Calculated properties

* film of hexagonal AuSn(10-11) on cubic InSb(100): r²SCAN+rVV10 with HSE06 band edges (remark: this method failed a lab check: a barrier's change between two metals on one substrate) electron barrier -0.0894 eV
* film of orthorhombic Y3Ge5(001) on orthorhombic Sb2Se3(100): r²SCAN+rVV10 with HSE06 band edges (remark: this method failed a lab check: a barrier's change between two metals on one substrate) electron barrier 0.276 eV, hole barrier 1.07 eV
* film of TiSi2(001) (Fddd) on tetragonal PbTiO3(100): r²SCAN+rVV10 with HSE06 band edges (remark: this method failed a lab check: a barrier's change between two metals on one substrate) electron barrier 0.59 eV, hole barrier 2.27 eV
* LaRh3 on Ge(001): r²SCAN with HSE06 band edges (remark: this method failed its lab check) electron barrier 0.54 eV
* BP(110) covered by La: r²SCAN with HSE06 band edges (remark: this method failed a lab check: a barrier's change between two contacts on one III–V crystal; this method failed a lab check: a barrier's change between two nitrides or other such compounds on Si or Ge) electron barrier 1.24 eV, hole barrier 0.705 eV
* film of hexagonal TaB2(0001) on trigonal Nd2O2Se(0001): r²SCAN+rVV10 with HSE06 band edges (remark: this method failed a lab check: a barrier's change between two metals on one substrate; 4f levels left out) electron barrier 1.07 eV, hole barrier 1.91 eV
* Fm-3m Co2FeAl(100) on Fm-3m LiCl(100): r²SCAN+rVV10 with HSE06 band edges (remark: this method failed a lab check: a barrier's change between two metals on one substrate) electron barrier 3.25 eV, hole barrier 4.65 eV
* film of orthorhombic Y3Ge4(001) on cubic Mg2Ge(111): r²SCAN+rVV10 with HSE06 band edges (remark: this method failed a lab check: a barrier's change between two metals on one substrate) electron barrier 0.21 eV, hole barrier 0.21 eV
* film of hexagonal Mg(0001) on cubic BAs(110): r²SCAN+rVV10 with HSE06 band edges (remark: this method failed a lab check: a barrier's change between two metals on one substrate) electron barrier 1.27 eV, hole barrier 0.49 eV
* Yb3Ge5 on GaAs(001): r²SCAN with HSE06 band edges (remark: this method failed a lab check: a barrier's change between two contacts on one III–V crystal; this method failed a lab check: a barrier's change between two nitrides or other such compounds on Si or Ge) electron barrier 0.21 eV, hole barrier 1.01 eV
* ZnO(000-1) covered by VP4: r²SCAN with HSE06 band edges (remark: this method failed its lab check) electron barrier -0.17 eV, hole barrier 2.67 eV
* film of hexagonal Sc5Si3(0001) on rhombohedral Al2O3(0001): r²SCAN+rVV10 with HSE06 band edges (remark: this method failed a lab check: a barrier's change between two metals on one substrate) electron barrier 3.22 eV, hole barrier 4.97 eV